First-principles data

a hydrogen-like model (on r2SCAN+rVV10's band mass) predicts that O on N's site in ZnIn2GeN4 (space group I-4) (remark: a hydrogen-like estimate) has a depth of the impurity donor level below the bottom of the conduction band of 0.01 eV and a trap depth of the deepest defect level, relative to the nearest band edge of 0.01 eV.